Computed values

stibnite S₃Sb₂ (#62), S vacancy (V_S), 4c site (0.2, 0.25, 0.31), most favorable growth conditions for this defect by r2SCAN+rVV10 with HSE06 band edges (remark: further charges may be stable) -> defect formation energy E^f for a mid-gap Fermi level 0.73 eV
monoclinic CoMn₂O₆ (#12) by r2SCAN+U+rVV10 and HSE06 -> vibrational frequency with the highest IR intensity 500 cm-1, highest infrared intensity among the vibrational modes 3039 km/mol, infrared intensity sum 8665 km/mol, highest LO frequency of the IR-active modes 724 cm-1
Ca2PtRhO6 (C2/m) by r2SCAN shifted to the HSE06 gap -> calculated absorption onset relative to the band gap 0.50 eV, direct absorption onset at α = 10 μm⁻¹ 2.15 eV, α_direct at λ = 589 nm 1.2 per μm, η_max of an ideal 0.5 μm thick solar cell (direct transitions only) 21.1 %
trigonal N₂PU₂ (#164) by r²SCAN -> minimum uranium–nitrogen bond distance d_min 2.28 Å, minimum uranium–phosphorus bond distance d_min 2.86 Å
trigonal Ca₂I₆Sn (#162) by r2SCAN+rVV10 -> √⟨u²⟩ per Cartesian component for Ca at 298 K 0.156 Å, √⟨u²⟩ per Cartesian component for Sn at 298 K 0.158 Å, √⟨u²⟩ per Cartesian component for I at 298 K 0.159 Å
monoclinic ClDyMoO₄ (#12), Cl-on-O antisite (Cl_O), 8j site at (0.2, 0.31, 0.15) by r2SCAN with HSE06 band edges -> emission linewidth at 300 K for hole capture by the 0 charge state 0.65 eV
Ba2TaF9 (P-62m) by r²SCAN -> magnetization M 0.00 μB/atom
inverse spinel Fe₂NiO₄ (#74), start: r²SCAN by G0W0 from r2SCAN -> r2SCAN+G0W0 band gap 1.89 eV, minimum spin-conserving direct band gap (r2SCAN+G0W0) 1.91 eV, exchange splitting of the conduction band minimum from G0W0 on top of r2SCAN 0.76 eV, exchange splitting of the valence band maximum from G₀W₀ on top of r²SCAN 0.10 eV